Zn2CrV3O8 [R-3]
functional: r2SCAN+U
heat capacity Cv at 50 K: 22 J/(mol K)
heat capacity Cv at 100 K: 84 J/(mol K)
heat capacity Cv at 200 K: 196 J/(mol K)
heat capacity Cv at 298 K: 259 J/(mol K)
heat capacity Cv at 600 K: 322 J/(mol K)
heat capacity Cv at 1000 K: 339 J/(mol K)

IrInSn₂ [Cmcm]
functional: r²SCAN
convex hull distance ΔE_hull: 129 meV per atom
E_coh per atom: 4.17 eV/atom
N(EF): 0.30 per eV per atom
Sommerfeld constant without mass enhancement: 2.84 mJ/(mol K²)
calculated density: 10.51 g/cm^3
heat of formation with spin-orbit effects included: -0.148 eV/atom